DFT results

| Formula | Space group | Case | Functional | Mobility of electrons at 600 K by AMSET [cm²/(V s)] | Mobility of electrons at 600 K by AMSET along the second-best axis [cm²/(V s)] | Share of polar phonons in the pure crystal's scattering of electrons at 600 K [%] | Rate at which polar phonons scatter electrons in the pure crystal at 600 K [per ps] | Mobility with 10¹⁹ electrons per cm³ at 600 K by AMSET [cm²/(V s)] | Conductivity with 10¹⁹ electrons per cm³ at 600 K by AMSET [S/cm] |
|---|---|---|---|---|---|---|---|---|---|
| InGeSe3 | No. 148 | temperature: 600, bands: hse06, carriers: electrons, doping: 19 | AMSET without the carriers' screening of phonons (r2SCAN's bands fitted to HSE06's, with spin-orbit coupling) | 149 | 172 | 96 | 71.4 | 126 | 202 |
| Cu3Sn2Ge3P6 | No. 217 | temperature: 600, bands: hse06, carriers: electrons, doping: 19 | AMSET without the carriers' screening of phonons (r2SCAN's bands fitted to HSE06's, with spin-orbit coupling) | 297 | 297 | 93 | 13.1 | 203 | 327 |